Calculated properties

Crystal  Space group  Functional  Result
trirutile LiNbWO6  -  r²SCAN with spin–orbit coupling  valence-band spin splitting Δv 0.00 meV; conduction-band spin splitting 0.00 meV; conduction-band spin-splitting coefficient α 0.07 eV Å
trigonal PbThI6  P-31c  r²SCAN with spin–orbit coupling  valence-band spin splitting Δv 0.00 meV; VB spin-splitting coefficient α 0.00 eV Å; conduction-band spin splitting 0.00 meV; conduction-band spin-splitting coefficient α 0.00 eV Å
CsNa2InBr6  R3  r²SCAN with spin–orbit coupling  valence-band spin splitting Δv 13 meV; VB spin-splitting coefficient α 0.08 eV Å; conduction-band spin splitting 0.00 meV
orthorhombic BaSrAl4O8  Imm2  r²SCAN with spin–orbit coupling  valence-band spin splitting Δv 0.00 meV; conduction-band spin splitting 0.00 meV
CsNa2Cd2F7  I4/mmm  r²SCAN with spin–orbit coupling  valence-band spin splitting Δv 0.00 meV; VB spin-splitting coefficient α 0.00 eV Å; conduction-band spin splitting 0.00 meV; conduction-band spin-splitting coefficient α 0.00 eV Å
triclinic C8H7N3O2  P-1  r²SCAN with spin–orbit coupling  valence-band spin splitting Δv 0.00 meV; VB spin-splitting coefficient α 0.00 eV Å; conduction-band spin splitting 0.00 meV; conduction-band spin-splitting coefficient α 0.00 eV Å
monoclinic Tl2ZnBr3Cl  P21/m  r²SCAN with spin–orbit coupling  valence-band spin splitting Δv 0.00 meV; VB spin-splitting coefficient α 0.00 eV Å; conduction-band spin splitting 0.00 meV; conduction-band spin-splitting coefficient α 0.00 eV Å
monoclinic Ag2CdGeTeSe3  Cm  r²SCAN with spin–orbit coupling  valence-band spin splitting Δv 21 meV; VB spin-splitting coefficient α 1.5 eV Å; conduction-band spin splitting 20 meV; conduction-band spin-splitting coefficient α 1.5 eV Å
orthorhombic Ba4PoSe3  Pmmm  r²SCAN with spin–orbit coupling  valence-band spin splitting Δv 0.00 meV; VB spin-splitting coefficient α 0.00 eV Å; conduction-band spin splitting 0.00 meV; conduction-band spin-splitting coefficient α 0.00 eV Å
rhombohedral SrHTe  R3m  r²SCAN with spin–orbit coupling  valence-band spin splitting Δv 0.00 meV; conduction-band spin splitting 0.00 meV; conduction-band spin-splitting coefficient α 0.10 eV Å
orthorhombic RbAg2AsSe4  I222  r²SCAN with spin–orbit coupling  valence-band spin splitting Δv 0.00 meV; VB spin-splitting coefficient α 0.09 eV Å; conduction-band spin splitting 0.00 meV; conduction-band spin-splitting coefficient α 0.10 eV Å
triclinic BaSnH2Cl8  P-1  r²SCAN with spin–orbit coupling  valence-band spin splitting Δv 0.00 meV; VB spin-splitting coefficient α 0.00 eV Å; conduction-band spin splitting 0.00 meV; conduction-band spin-splitting coefficient α 0.00 eV Å
monoclinic C14H8Se2  P21/c  r²SCAN with spin–orbit coupling  valence-band spin splitting Δv 0.00 meV; VB spin-splitting coefficient α 0.00 eV Å; conduction-band spin splitting 0.00 meV; conduction-band spin-splitting coefficient α 0.00 eV Å
hexagonal TlScTe2  P63/mmc  r²SCAN with spin–orbit coupling  valence-band spin splitting Δv 0.00 meV; VB spin-splitting coefficient α 0.00 eV Å; conduction-band spin splitting 0.00 meV; conduction-band spin-splitting coefficient α 0.00 eV Å
monoclinic Na2WTe4O12  C2/c  r²SCAN with spin–orbit coupling  valence-band spin splitting Δv 0.00 meV; VB spin-splitting coefficient α 0.00 eV Å; conduction-band spin splitting 0.00 meV; conduction-band spin-splitting coefficient α 0.00 eV Å
monoclinic CsHIF  Cm  r²SCAN with spin–orbit coupling  valence-band spin splitting Δv 0.00 meV; conduction-band spin splitting 0.00 meV; conduction-band spin-splitting coefficient α 0.06 eV Å
monoclinic VO(AsO4) (vanadyl arsenate)  P21/c  r²SCAN with spin–orbit coupling  valence-band spin splitting Δv 0.00 meV; VB spin-splitting coefficient α 0.00 eV Å; conduction-band spin splitting 0.00 meV; conduction-band spin-splitting coefficient α 0.00 eV Å
orthorhombic Sr(AsF3)(AsF6)2  P212121  r²SCAN with spin–orbit coupling  valence-band spin splitting Δv 2 meV; conduction-band spin splitting 3 meV
triclinic C20H17GeN  P-1  r²SCAN with spin–orbit coupling  valence-band spin splitting Δv 0.00 meV; VB spin-splitting coefficient α 0.00 eV Å; conduction-band spin splitting 0.00 meV; conduction-band spin-splitting coefficient α 0.00 eV Å
C3H5KO4  P21/c  r²SCAN with spin–orbit coupling  valence-band spin splitting Δv 0.00 meV; VB spin-splitting coefficient α 0.00 eV Å; conduction-band spin splitting 0.00 meV; conduction-band spin-splitting coefficient α 0.00 eV Å
rhombohedral MgGe(BO3)2  R-3  r²SCAN with spin–orbit coupling  valence-band spin splitting Δv 0.00 meV; VB spin-splitting coefficient α 0.00 eV Å; conduction-band spin splitting 0.00 meV; conduction-band spin-splitting coefficient α 0.00 eV Å
tetragonal SrHCl (strontium hydride chloride)  P4/nmm  r²SCAN with spin–orbit coupling  valence-band spin splitting Δv 0.00 meV; VB spin-splitting coefficient α 0.00 eV Å; conduction-band spin splitting 0.00 meV; conduction-band spin-splitting coefficient α 0.00 eV Å
rhombohedral InZr3F15  R-3c  r²SCAN with spin–orbit coupling  valence-band spin splitting Δv 0.00 meV; VB spin-splitting coefficient α 0.00 eV Å; conduction-band spin splitting 0.00 meV; conduction-band spin-splitting coefficient α 0.00 eV Å
monoclinic Ag2TeO4 (silver tellurate)  C2/c  r²SCAN with spin–orbit coupling  valence-band spin splitting Δv 0.00 meV; VB spin-splitting coefficient α 0.00 eV Å; conduction-band spin splitting 0.00 meV; conduction-band spin-splitting coefficient α 0.00 eV Å